r2SCAN run on Sr2MnNbO6 [Fm-3m] finished: unit-cell volume (Z = 4) = 499.4 Å³
r2SCAN run on Y3Rh2Si3 [Cmcm] finished: cell volume V = 611.8 Å³, number of formula units Z = 4, volume per atom = 19.12 Å³
LDA run on rock-salt beryllia finished: conventional cell volume (8 atoms) = 45.75 Å³
HSE06 run on spinel cadmium aluminum oxide finished: conventional cell volume (56 atoms) = 585.8 Å³